DFT results

crystal	symmetry	system	functional	work function Φ [eV]
cubic Ga₂V₃N	P4₁32	(110) facet	r²SCAN	4.4
tetragonal AuRhFe₂	I4/mmm	(100) facet, film 3.8 angstroms in thickness	MS-B86bl	4.6
trigonal Ru₂MgO₆	P321	(101̄1) facet, Ru-terminated, with RuO₃ beneath	r²SCAN	6.0
tetragonal InHf₅	P4/mmm	(110) facet, film 6.6 angstroms in thickness	MS-B86bl	3.8